Simulation summary

TiMnGe (space group P-62m), double counting: fixed, bands: pbesol, kelvin: 600 / PBEsol+DMFT at 600 K with a fixed double counting, paramagnetic / paramagnet's gap by DMFT: 0.0 eV / mass enhancement by DMFT: 1.41 / electronic heat capacity coefficient γ by DMFT, per formula unit: 3.6 mJ/(mol K²) / paramagnet's largest lasting local moment along one axis by DMFT: 0.36 μB / largest instantaneous local moment along one axis by DMFT: 1.98 μB